First-principles data

r2SCAN meta-GGA predicts that Ca3Pu2MoN6 (C2/m, monoclinic) has an energy above hull of 74 meV/atom, a cohesive energy of 5.18 eV/atom, a states at Fermi level of 0.28 per eV per atom, an unenhanced Sommerfeld coefficient of 8.0 mJ/(mol K²), a density of 7.90 g/cm³ and a formation energy with spin-orbit coupling of -1.278 eV/atom. r2SCAN meta-GGA predicts that MnCo4Ni4 (I4/mmm, tetragonal) has an energy above hull of 77 meV/atom, a cohesive energy of 4.55 eV/atom, a states at Fermi level of 0.82 per eV per atom, an unenhanced Sommerfeld coefficient of 17.37 mJ/(mol K²) and a density of 8.85 g/cm³.